DFT results

[HSE06] tetragonal AlLiSb₂Sr [No. 119]: computed smallest direct gap = 0.93 eV
[r²SCAN+rVV10] hexagonal ClK₂LuTe₂ [No. 194]: formation energy from the elements = -1.80 eV per atom
[r²SCAN+D3] tetragonal Ca₂NH (calcium nitride hydride) [No. 141]: formation energy from the elements = -0.99 eV per atom
[r2SCAN] monoclinic Fe₄MnS₇ [No. 5]: average volume per atom = 21.2 Å3/atom
[r2SCAN] imiterite (Ag2HgS2) [P21/c]: formation energy from the elements = -0.16 eV per atom
[r²SCAN with independent particles and r²SCAN's gap, at long wavelengths] tetragonal Al₄Ga₅Rb₃ [No. 119]: static birefringence Δn (IPA) = 0.049, static refractive index in the independent-particle approximation = 4.69
[r²SCAN+U] triclinic MnO₅W [No. 2]: max. atomic moment = 2.52 μB, saturation magnetization = 0.00 T, energy of the lowest non-ferromagnetic order relative to the ferromagnetic state = -9.2 meV per magnetic atom
[r2SCAN] NaCaP [P-62m]: average volume per atom = 22.6 Å3/atom
[PET-OMAD-S (machine-learned potential)] trigonal Al₂Ru₃Ti [No. 164]: formation energy from the elements = -0.72 eV per atom
[PBEsol+DMFT at 600 K] rhombohedral Li₃FeF₆ (lithium hexafluoroferrate) [No. 146], double counting: following, kelvin: 600: magnetic-ion character at the poorer band edge in DMFT, set to 0 if gapless or if a wide band determines the gap = 49 %
[r2SCAN] BaZrN2 [P4/nmm]: formation energy from the elements = -1.54 eV per atom
[r2SCAN] monoclinic BaCrF₇Ti [No. 9]: net magnetic moment μ = 0.00 μB per atom
[r²SCAN+U] hexagonal FeF₃ (iron(III) fluoride) [No. 182]: ρ = 3.98 g/cm³, energy above the convex hull of competing phases = 18 meV atom⁻¹ [measured: FeF3 (D0_12, R-3c): density = 3.52 g/cm³]
[LAK] magnesium aluminate spinel, -2% uniaxial strain along [001]: computed band gap E_g = 6.43 eV
[r²SCAN+rVV10] TiTcS2Br2 [Imm2]: computed smallest direct gap = 0.65 eV
[r²SCAN+rVV10, for the best-conducting or the mean polarisation] orthorhombic Cu₃SeTe₂ [No. 59]: energy of the lowest-lying plasmon mode for the most conducting or the mean polarization = 2.06 eV
[r²SCAN+rVV10] BiTe2 [C2/m]: average volume per atom = 34.9 Å3/atom
[revPBE] B11 AgTi: electronic density of states near the Fermi level (within about 0.2 eV) = 0.477 states/eV per atom
[r²SCAN+D4] ZrCl3 [Cmcm]: formation energy from the elements = -2.06 eV per atom [measured: ZrCl3 (phase not stated): formation enthalpy = -719.6 kJ/mol, or -1.865 eV/atom]
[PBE] cubic AuIn₂ [No. 225], at 8 GPa: electronic density of states near the Fermi level (within about 0.2 eV) = 0.329 states/eV per atom, average Fermi velocity = 11.77 10⁵ m/s, orientationally averaged unscreened plasma frequency = 7.611 eV, (ρλ)_avg over directions = 10.77 10⁻¹⁶ Ω m²
[PBEsol] orthorhombic CoLuSc₂ [No. 63]: ρ = 6.59 g/cm³, total density of states (TDOS) at E_F = 1.34 per eV per atom
[r²SCAN] CuAlO₂ grown in a hydrogen ambient (10^−1 bar, 500 °C, anion share 0.62, Cu share 1) with Mg at a doping level of 10^19.3 cm⁻³ and given a post-growth anneal at 410 °C (remark: hydrogen from H2 or its compound with the anion, whichever gives it the lower chemical potential): supersaturation (μ − μ_sat) = -0.723 eV
[PBEsol] α-AlF3 [R-3c]: orientation-averaged phonon thermal conductivity at 300 K = 16.50 W/(m·K), in-plane (⊥ c) lattice thermal conductivity at 300 K = 14.65 W/(m·K), κ_L along the c axis at 300 K = 20.18 W/(m·K), lattice thermal conductivity (κ_xx + κ_yy + κ_zz)/3 at 300 K with one isotope per element = 16.50 W/(m·K) [measured: AlF3 (phase not stated): thermal conductivity = 0.31 W/(m K) (cross-plane, 0.194-0.544 um film on sapphire)]
[PBE] tetragonal AgMo₂TcTi₄ [No. 99]: average volume per atom = 16.1 Å3/atom
[r2SCAN] Zr4CuP5 [P-3m1]: ρ = 5.44 g/cm³, energy above the convex hull of competing phases = 70 meV atom⁻¹, cohesive energy = 5.58 eV per atom, total density of states (TDOS) at E_F = 0.35 per eV per atom
[r²SCAN+rVV10] trigonal AgHgI₆Sc [No. 149]: net magnetic moment μ = 0.00 μB per atom
[r2SCAN] cubic Rh₃Sn [No. 221]: formation energy from the elements = -0.24 eV per atom
[r2SCAN] La4Gd2O9 [C2/m]: computed band gap E_g = 3.81 eV
[r2SCAN] orthorhombic IrPRh [No. 62]: ρ = 13.30 g/cm³, energy above the convex hull of competing phases = 172 meV atom⁻¹, cohesive energy = 5.81 eV per atom, total density of states (TDOS) at E_F = 0.71 per eV per atom
[r2SCAN] hexagonal CoGaZr [No. 189]: ρ = 7.86 g/cm³, energy above the convex hull of competing phases = 5 meV atom⁻¹, cohesive energy = 4.94 eV per atom, total density of states (TDOS) at E_F = 0.60 per eV per atom
[r2SCAN] cubic CrH₃K [No. 221]: average volume per atom = 11.7 Å3/atom
[PET-OMAD-S (machine-learned potential)] monoclinic CaMg₄Sb₄Sr [No. 12]: B_0 = 41 GPa